DFT results

According to r2SCAN0, HoGeF7 in P2_1/c, no. 14 has a volume of the unit cell of 454.7 Å³ and a number of formula units Z of 4.
At the PET-OMAD-S (machine-learned potential) level, NiAs-type PdTe shows a volume of the unit cell (Z = 2) of 84.56 Å³.
According to PBE, Sc3Y2AlN6 (scandium yttrium aluminum nitride) in C2, no. 5 has a volume of the unit cell of 293.9 Å³ and a number of atoms in the cell of 24.
According to PET-OMat-S (machine-learned potential), CdCl2 (cadmium chloride) in Pbcn, no. 60 has a volume of the unit cell (12 atoms) of 307.5 Å³ and a volume per atom of 25.62 Å³.
At the PBEsol level, MoNbN2 in I41/amd shows a volume of the unit cell (16 atoms) of 163.1 Å³.
At the r2SCAN+D3(BJ) level, WReS3Se in P3m1, no. 156 shows a volume of the unit cell of 109.7 Å³, a number of atoms in the cell of 6 and a volume per atom of 18.28 Å³.
At the r2SCAN level, InAs (indium arsenide) in P4_2/mnm, no. 136 shows a volume of the unit cell (Z = 4) of 240.4 Å³.
According to r2SCAN+D3(BJ)-ATM+SOC, Sr2Rh3Sn intermetallic in R-3m, no. 166 has a volume of the unit cell (hexagonal axes) of 366.3 Å³ and a number of atoms in the cell of 18.
At the PBEsol level, Ta5WRu6 intermetallic in Immm, no. 71 shows a volume of the unit cell of 368.4 Å³ and a number of formula units Z of 2.
According to PET-OMat-S (machine-learned potential), AuCu3-type YTl3 in Pm-3m, no. 221 has a volume of the unit cell (4 atoms) of 109.3 Å³.
At the PBE+U level, MnPdCl6 (manganese palladium chloride) in R-3, no. 148 shows a volume of the unit cell (hexagonal axes, 24 atoms) of 558.5 Å³ and a volume per atom of 23.27 Å³.
At the PBEsol+D3 level, Al4As3P in P-43m, no. 215 shows a volume of the unit cell of 178.4 Å³, a number of formula units Z of 1 and a volume per atom of 22.31 Å³.